DFT results

r2SCAN meta-GGA gives BaAg2GeSi (I4mm) a lattice constant a of 4.606 Å, a lattice constant c of 10.52 Å, a density of 6.752 g/cm³ and a mean distance to the nearest neighbour of 2.729 Å.
r2SCAN meta-GGA gives MnAgZn2 (Fm-3m) an electrons per atom (filled shells, Mn 3d) of 5.7, a band centre from the Fermi level (filled shells, Mn 3d) of -3.35 eV, an electrons per atom (filled shells, Ag 4d) of 9.8, a band centre from the Fermi level (filled shells, Ag 4d) of -5.54 eV, an electrons per atom (filled shells, Zn 3d) of 10 and a band centre from the Fermi level (filled shells, Zn 3d) of -7.79 eV.
r2SCAN meta-GGA gives YBiO3 (C2/c) (at 300 K) a frequency below which heat is carried in 100 nm grains (50%) of 57 cm-1 and a frequency below which heat is carried in 100 nm grains (90%) of 225 cm-1.
r2SCAN meta-GGA predicts that TiTa2C3 (Immm) has a volume of 10.8 Å³/atom.
r2SCAN meta-GGA predicts that Zr6AuBi (Pm-3) has a volume of 21.9 Å³/atom.
r2SCAN meta-GGA predicts that BeAlZrBO6 (P-1) has a net moment of 0.00 μB/atom.
r²SCAN with HSE06 band edges gives interstitial H in BaSrAg2Te2F2 (P4mm) (in the growth that favours it most) a formation energy with Fermi level at valence band top (charge +1) of 1.19 eV and a formation energy with Fermi level at valence band top (charge -1) of 3.47 eV.
the RPA on formation and cohesion (on r²SCAN's orbitals) predicts that PbZrO4 (I4_1/a) (remark: from hcp Zr) has a formation energy by the RPA of -2.28 eV per atom.